r2SCAN+rVV10 gives Hf2TiGeO8 (space group I-4) a unit cell volume (24 atoms) of 249.4 Å³ and a volume per atom of 10.39 Å³.
PBEsol+U predicts that LaNiAs (space group P63/mmc, no. 194) has a cell volume V of 119.3 Å³ and a number of atoms in the cell of 6.
LDA gives TiCoGe (space group P63/mmc, no. 194) a volume of the unit cell (Z = 2) of 76.22 Å³.
PBEsol gives HgZnSTe (space group R3m, no. 160) a conventional cell volume (hexagonal axes) of 636.8 Å³ and a number of formula units Z of 6.
PBEsol predicts that V6Cr5In (space group Immm) has a volume of the unit cell (Z = 2) of 304.6 Å³.
r²SCAN gives Li2CaNiS3 (space group R3m, no. 160) a unit cell volume (hexagonal axes) of 354.9 Å³ and a number of formula units Z of 3.
Hartree-Fock gives MgZnTi2O6 (space group R3) a cell volume V (hexagonal axes) of 311.8 Å³ and a number of formula units Z of 3.
PBEsol predicts that Hf4CoP (space group P4/mcc, no. 124) has a conventional cell volume (12 atoms) of 207.6 Å³.
r2SCAN+rVV10 gives Ag2PbSiSe4 (space group I222, no. 23) a unit-cell volume (16 atoms) of 389.3 Å³ and a volume per atom of 24.33 Å³.
r²SCAN gives Sc2RuHg (space group Fm-3m) a conventional cell volume (Z = 4) of 297.6 Å³.
r2SCAN+rVV10 gives Ru4RhAl5 (space group P4/mmm, no. 123) a cell volume of 131.6 Å³ and a number of formula units Z of 1.
PBEsol predicts that Zn2Cd3In3 (space group P1, no. 1) has a unit-cell volume of 170.1 Å³, a number of atoms in the cell of 8 and a volume per atom of 21.27 Å³.
optPBE-vdW gives CdSiN2 (space group R-3m, no. 166) a unit cell volume (hexagonal axes) of 193.3 Å³, a number of formula units Z of 3 and a volume per atom of 16.11 Å³.
SCAN gives NaNbN2 (space group R-3m, no. 166) a conventional cell volume (hexagonal axes, 12 atoms) of 143.7 Å³.
PET-OMat-S+D3(BJ) (machine-learned potential) predicts that γ-GaSe has a unit cell volume (hexagonal axes) of 293.9 Å³ and a number of atoms in the cell of 12.
PBEsol gives Au4In (space group I4/m, no. 87) a cell volume V of 177.1 Å³, a number of atoms in the cell of 10 and a volume per atom of 17.71 Å³.